Within PBEsol, TlLiCa3O4 [Cm] (remark: without LO-TO splitting) is found to have a highest-frequency Γ mode without LO–TO splitting of 535 cm⁻¹.
ScIn2Ga2N5 [Imm2] was studied in r²SCAN, where its G_VRH equals 65.18 GPa, its modulus of elasticity (Hill average) equals 172.1 GPa, its Voigt-Reuss-Hill Poisson ratio ν_VRH equals 0.320, its longitudinal acoustic velocity (polycrystalline average) equals 6.468 km/s and its transverse wave speed cT in a polycrystalline solid equals 3.327 km/s.
Within r²SCAN, Li2GeSe2Te [Imm2] (+3% biaxial strain in the (001) plane, other dimensions held) (remark: doubtful) is found to have an ε(0) of 9.
Within r2SCAN+rVV10, Cd2SiS4 [I-42m] is found to have an incompressibility of 39 GPa.
Within r²SCAN, W3P [I-42m] is found to have a cell volume per atom of 15 Å³/atom.
Within HSE06, Cs2MnCl2F2 [I4/mmm] is found to have a calculated minimum direct band gap of 5.89 eV.
Ca3MoO6 [R-3] was studied in r²SCAN, where its heat of formation equals -3.0 eV per atom.
FrLi2Bi [Pmmn] was studied in r2SCAN+rVV10, where its electron effective mass along b equals 0.14 m_0, its me* along c equals 0.14 m_0 and its electron effective mass along a equals 0.15 m_0.